DFT results

Li3ScC4 [Immm] by r²SCAN => unit cell volume 190.4 Å³, number of formula units Z 2
CdI2-type TiCl2 by MACE-MPA-0 (a learned potential that was trained on PBE), at its own relaxed structure and not DFT's => unit cell volume (Z = 1) 66.66 Å³, volume per atom 22.22 Å³
Lu3InO6 [Ia-3] by r²SCAN => unit cell volume (Z = 8) 1098 Å³
CeZnSbO [P4/nmm] by GGA-PBEsol => unit cell volume (8 atoms) 156.9 Å³
BaNiO2 [P3_121] by r2SCAN+rVV10 => unit cell volume 194.5 Å³, number of atoms in the cell 12
TiSi2S4Br3 [Imma] by r2SCAN+rVV10 => unit cell volume 1074 Å³, number of atoms in the cell 40, volume per atom 26.85 Å³
α-Ti [P63/mmc] by GGA-PBEsol => unit cell volume 33.35 Å³, number of atoms in the cell 2
CoSi2 [C2/m] by PET-OMat-S (machine-learned potential) => unit cell volume (12 atoms) 152.4 Å³
Cs2HfF6 [P-3m1] by r2SCAN+D4 => unit cell volume 174.0 Å³, number of atoms in the cell 9
Mg2STe [P3m1] by rSCAN => unit cell volume 111.2 Å³, number of formula units Z 1
ScZr4Zn [C2/c] by r²SCAN => unit cell volume 521.3 Å³, number of formula units Z 4
NiZnAl2 [P21/m] by PET-OMat-S (machine-learned potential) => unit cell volume 114.0 Å³, number of formula units Z 2